Simulation summary

Cu2BaGeS4 in P3121, trigonal; PBEsol; unit cell volume (24 atoms) 502.9 Å³; volume per atom 20.95 Å³
Mg2Pt5Cu in I4/mmm; r2SCAN; unit cell volume 237.1 Å³; number of atoms in the cell 16
AgAuAl2O4 in P-6m2; MACE-MPA-0 (machine-learned potential); unit cell volume (Z = 1) 92.27 Å³; volume per atom 11.53 Å³
EuYB2O6 in R-3, rhombohedral; r2SCAN; unit cell volume (hexagonal axes, Z = 3) 368.1 Å³
Zn3Au2 in Fdd2, orthorhombic; r2SCAN+D4; unit cell volume (40 atoms) 607.4 Å³
Ga4As3P in P-43m; LDA; unit cell volume 172.5 Å³; number of atoms in the cell 8
BaPtIn3 in I4mm; r2SCAN; unit cell volume 270.5 Å³; number of formula units Z 2; volume per atom 27.05 Å³
W6MoTa in P4/mmm, tetragonal; r2SCAN; unit cell volume (8 atoms) 128.6 Å³; volume per atom 16.08 Å³
Sn2Cd2SSe3 in R3m; HSEsol; unit cell volume (hexagonal axes) 565.1 Å³; number of formula units Z 3
SrRuRhAs2 in I-4m2; r2SCAN; unit cell volume 200.7 Å³; number of atoms in the cell 10
Y3Zr2Sb3 in P63/mcm; r2SCAN+rVV10; unit cell volume 400.2 Å³; number of formula units Z 2
double perovskite cesium sodium lanthanum chloride; r2SCAN; unit cell volume 1325 Å³; number of atoms in the cell 40; volume per atom 33.11 Å³
Mg2BaSb2 in P-3m1, trigonal; r2SCAN+rVV10; unit cell volume 160.7 Å³; number of formula units Z 1
InYBa3Sb4 in P21/m, monoclinic; r2SCAN; unit cell volume 677.9 Å³; number of atoms in the cell 18
Cr2V3C2N3 in R3m, rhombohedral; PBEsol; unit cell volume (hexagonal axes, 30 atoms) 255.8 Å³
AlRhCu2 in P4/mmm; SevenNet-l3i5 (machine-learned potential); unit cell volume (Z = 1) 52.31 Å³
MoNbN2 in P-3m1, trigonal; PW91; unit cell volume 41.88 Å³; number of formula units Z 1; volume per atom 10.47 Å³
MgCN2 (magnesium cyanamide) in R-3m, rhombohedral; MACE-MPA-0 (machine-learned potential); unit cell volume (hexagonal axes, Z = 3) 138.2 Å³
AlScN2 in C2/m, monoclinic; r2SCAN; unit cell volume 237.5 Å³; number of formula units Z 6
In2Te3O9 in Pnma, orthorhombic; r2SCAN; unit cell volume (56 atoms) 819.3 Å³
Sn2Fe3V3 in P-6m2, hexagonal; PBE; unit cell volume (Z = 1) 117.8 Å³
K6MoO7SF4 in P3m1, trigonal; r2SCAN; unit cell volume (19 atoms) 325.3 Å³
Pb5S3Se2 in Immm, orthorhombic; PET-MAD-S 1.6 (machine-learned potential); unit cell volume 557.6 Å³; number of formula units Z 2
fcc cobalt; PBEsol; unit cell volume (4 atoms) 42.05 Å³; volume per atom 10.51 Å³